First-principles data

Q: What does r2SCAN meta-GGA give for UPdGe (space group #62)?
A: The elastic constant (C11) is 111 GPa, the elastic constant (C12) is 61.2 GPa, the elastic constant (C13) is 77.0 GPa, the elastic constant (C22) is 200 GPa, the elastic constant (C23) is 96.0 GPa and the elastic constant (C33) is 194 GPa.

Task: estimate the r2SCAN meta-GGA result for Sc<sub>4</sub>AuC<sub>3</sub> (space group #194).
Answer: elastic constant (C11) 199 GPa, elastic constant (C12) 88.3 GPa, elastic constant (C13) 81.0 GPa, elastic constant (C33) 195 GPa and elastic constant (C44) 55.7 GPa

Task: estimate the r2SCAN meta-GGA result for Ca2Au2Al3 (space group C2/m).
Answer: elastic constant (C44) 59.0 GPa, elastic constant (C55) 31.3 GPa, elastic constant (C66) 36.6 GPa, elastic constant (C15) 12.3 GPa, elastic constant (C25) -2.0 GPa and elastic constant (C35) 16.3 GPa

Task: estimate the r2SCAN meta-GGA result for LaIrAl (space group #62).
Answer: elastic constant (C44) 51.3 GPa, elastic constant (C55) 22.8 GPa and elastic constant (C66) 15.4 GPa

Q: What does r2SCAN meta-GGA give for Zr6Ga3C2N (space group C2/m)?
A: The elastic constant (C46) is 40.1 GPa.

Task: estimate the r2SCAN meta-GGA result for BaSr<sub>2</sub>Ge<sub>3</sub>O<sub>9</sub> (space group #2).
Answer: elastic constant (C45) 0.3 GPa, elastic constant (C46) -0.6 GPa and elastic constant (C56) -4.9 GPa

Q: What does r2SCAN meta-GGA give for Pt<sub>3</sub>Sn<sub>2</sub>Bi (space group #63)?
A: The elastic constant (C44) is 49.2 GPa, the elastic constant (C55) is 44.7 GPa and the elastic constant (C66) is 26.1 GPa.

Q: What does r²SCAN+rVV10 give for trigonal GST-427?
A: The elastic constant (C11) is 95.3 GPa, the elastic constant (C12) is 18.2 GPa, the elastic constant (C13) is 22.9 GPa, the elastic constant (C33) is 52.2 GPa, the elastic constant (C44) is 30.4 GPa and the elastic constant (C14) is 13.2 GPa.

Task: estimate the r2SCAN meta-GGA result for Ir3S8 (space group R-3).
Answer: elastic constant (C15) 0.2 GPa

Task: estimate the r2SCAN meta-GGA result for SrGaSn (space group P3m1).
Answer: elastic constant (C11) 105 GPa, elastic constant (C12) 26.3 GPa, elastic constant (C13) 20.6 GPa, elastic constant (C33) 58.3 GPa, elastic constant (C44) 29.8 GPa and elastic constant (C14) -9.2 GPa

Task: estimate the r²SCAN+rVV10 result for Y<sub>2</sub>CuInSe<sub>4</sub> (space group #63).
Answer: elastic constant (C11) 102 GPa, elastic constant (C12) 36.5 GPa, elastic constant (C13) 27.0 GPa, elastic constant (C22) 75.8 GPa, elastic constant (C23) 39.2 GPa and elastic constant (C33) 90.7 GPa

Q: What does r2SCAN meta-GGA give for Li<sub>4</sub>NbO<sub>4</sub> (space group #87)?
A: The elastic constant (C16) is -8.9 GPa.

Q: What does r2SCAN meta-GGA give for VPt<sub>6</sub>Au (space group #123)?
A: The elastic constant (C11) is 329 GPa, the elastic constant (C12) is 215 GPa, the elastic constant (C13) is 198 GPa, the elastic constant (C33) is 320 GPa, the elastic constant (C44) is 79.7 GPa and the elastic constant (C66) is 110 GPa.

Task: estimate the r2SCAN meta-GGA result for SrRuIrP<sub>2</sub> (space group #119).
Answer: elastic constant (C11) 256 GPa, elastic constant (C12) 103 GPa, elastic constant (C13) 52.4 GPa, elastic constant (C33) 114 GPa, elastic constant (C44) 17.3 GPa and elastic constant (C66) 131 GPa

Task: estimate the r2SCAN meta-GGA result for Y<sub>2</sub>MgZn<sub>16</sub> (space group #160).
Answer: elastic constant (C11) 175 GPa, elastic constant (C12) 52.3 GPa, elastic constant (C13) 46.0 GPa, elastic constant (C33) 179 GPa, elastic constant (C44) 55.7 GPa and elastic constant (C14) -5.3 GPa

Q: What does r2SCAN meta-GGA give for Sc<sub>3</sub>RuC<sub>4</sub> (space group #12)?
A: The elastic constant (C44) is 131 GPa, the elastic constant (C55) is 120 GPa, the elastic constant (C66) is 137 GPa, the elastic constant (C15) is 15.0 GPa, the elastic constant (C25) is 0.1 GPa and the elastic constant (C35) is 14.6 GPa.

Q: What does r2SCAN meta-GGA give for Cu<sub>2</sub>TiGa (space group #225)?
A: The elastic constant (C11) is 176 GPa, the elastic constant (C12) is 139 GPa and the elastic constant (C44) is 101 GPa.

Task: estimate the r2SCAN meta-GGA result for Ba<sub>3</sub>GaAlSn<sub>2</sub> (space group #44).
Answer: elastic constant (C44) 18.1 GPa, elastic constant (C55) 16.3 GPa and elastic constant (C66) 30.4 GPa

Task: estimate the r2SCAN meta-GGA result for Mg2IrCu (space group P4/mmm) (remark: elastically unstable).
Answer: elastic constant (C11) 218 GPa, elastic constant (C12) 34.5 GPa, elastic constant (C13) 90.3 GPa, elastic constant (C33) 185 GPa, elastic constant (C44) 88.5 GPa and elastic constant (C66) -2.7 GPa

Task: estimate the r2SCAN meta-GGA result for SrCa3Mg4 (space group P4/mmm).
Answer: elastic constant (C11) 54.4 GPa, elastic constant (C12) 0.2 GPa, elastic constant (C13) 19.8 GPa, elastic constant (C33) 34.6 GPa, elastic constant (C44) 25.2 GPa and elastic constant (C66) 5.4 GPa

Task: estimate the r2SCAN meta-GGA result for Zr<sub>2</sub>PdPtAl<sub>2</sub> (space group #187).
Answer: elastic constant (C11) 266 GPa, elastic constant (C12) 118 GPa, elastic constant (C13) 109 GPa, elastic constant (C33) 148 GPa and elastic constant (C44) 35.2 GPa

Task: estimate the r2SCAN meta-GGA result for CaLa<sub>3</sub>Ir<sub>8</sub> (space group #160).
Answer: elastic constant (C11) 269 GPa, elastic constant (C12) 147 GPa, elastic constant (C13) 138 GPa, elastic constant (C33) 276 GPa, elastic constant (C44) 55.0 GPa and elastic constant (C14) -11.5 GPa

Q: What does r²SCAN+U give for MgMn2Sb4O12 (space group P1)?
A: The elastic constant (C45) is 32.9 GPa, the elastic constant (C46) is -20.1 GPa and the elastic constant (C56) is -11.3 GPa.

Task: estimate the r²SCAN+rVV10 result for La<sub>3</sub>ZnO (space group #74).
Answer: elastic constant (C44) 18.6 GPa, elastic constant (C55) 31.2 GPa and elastic constant (C66) 26.9 GPa

Task: estimate the r2SCAN meta-GGA result for MgAg4Al3 (space group C2/m).
Answer: elastic constant (C44) 38.8 GPa, elastic constant (C55) 37.1 GPa, elastic constant (C66) 58.6 GPa, elastic constant (C15) -6.2 GPa, elastic constant (C25) 4.5 GPa and elastic constant (C35) 9.4 GPa

Q: What does r2SCAN meta-GGA give for ordered Hg<sub>0.5</sub>Zn<sub>0.5</sub>O (space group #166)?
A: The elastic constant (C11) is 147 GPa, the elastic constant (C12) is 69.6 GPa, the elastic constant (C13) is 82.6 GPa, the elastic constant (C33) is 414 GPa, the elastic constant (C44) is 0.2 GPa and the elastic constant (C14) is 3.1 GPa.

Q: What does r²SCAN+rVV10 give for C<sub>4</sub>H<sub>9</sub>CuNO<sub>3</sub> (space group #14)?
A: The elastic constant (C46) is -1.2 GPa.

Task: estimate the r²SCAN+U result for LiMoO<sub>2</sub> (space group #166).
Answer: elastic constant (C11) 159 GPa, elastic constant (C12) 82.5 GPa, elastic constant (C13) 61.1 GPa, elastic constant (C33) 182 GPa, elastic constant (C44) 37.1 GPa and elastic constant (C14) -19.7 GPa

Q: What does r²SCAN+rVV10 give for C12H26N6O8 (space group P-1)?
A: The elastic constant (C11) is 43.8 GPa, the elastic constant (C12) is 22.8 GPa, the elastic constant (C13) is 32.0 GPa, the elastic constant (C22) is 48.4 GPa, the elastic constant (C23) is 28.8 GPa and the elastic constant (C33) is 44.0 GPa.

Task: estimate the r2SCAN meta-GGA result for Ca<sub>5</sub>Pd<sub>2</sub>Bi (space group #140).
Answer: elastic constant (C11) 63.9 GPa, elastic constant (C12) 29.1 GPa, elastic constant (C13) 28.8 GPa, elastic constant (C33) 43.7 GPa, elastic constant (C44) 22.7 GPa and elastic constant (C66) 20.0 GPa

Task: estimate the r2SCAN meta-GGA result for Ba3Pd2Zn4 (space group C2/m).
Answer: elastic constant (C46) 1.9 GPa

Task: estimate the r2SCAN meta-GGA result for La<sub>2</sub>Fe<sub>3</sub>CoSi<sub>4</sub> (space group #115).
Answer: elastic constant (C11) 194 GPa, elastic constant (C12) 51.0 GPa, elastic constant (C13) 67.1 GPa, elastic constant (C33) 142 GPa, elastic constant (C44) 75.4 GPa and elastic constant (C66) 77.2 GPa